Computed values

Calculations on Bi2CdS4 (Fd-3m) with PBE yield a net moment of 0.00 μB/formula unit.
Calculations on CoCu (P-6m2) with SCAN yield a total magnetic moment of 1.73 μB per formula unit.
With r2SCAN+rVV10, we obtain for Si6C8N3F15 (P-3) a magnetic moment of 0.00 μB per formula unit.
With r²SCAN, we obtain for InTi3N3 (Pmmn) a magnetic moment per formula unit of 0.00 μB.
Calculations on TaMnCrS6 (Cm) with HSE12 (remark: another spin order may be lower) yield a net magnetic moment of 6.00 μB per formula unit.
Calculations on Cu2BeSiSe4 (I-4) with HSE06 yield a net moment per formula unit of 0.00 μB.
With HSE06, we obtain for Sc3InS6 (I4_1/amd) a magnetic moment of 0.00 μB/formula unit.
Calculations on Cs2Si2Te5 (P213) with r2SCAN+rVV10 yield a total spin moment per formula unit of 0.00 μB.
Calculations on CdRh2S4 (Fd-3m) with r²SCAN yield a M_tot per f.u. of 0.00 μ_B.
Calculations on Bi5S7 (C2/m) with r²SCAN yield a magnetic moment per formula unit of 0.00 μB.
With r²SCAN, we obtain for Sc2SiTe (R-3m) a total magnetic moment per formula unit of 0.00 μB.
With r2SCAN+rVV10, we obtain for Mo3B2S9 (P-62m) a magnetic moment of 0.00 μB/formula unit.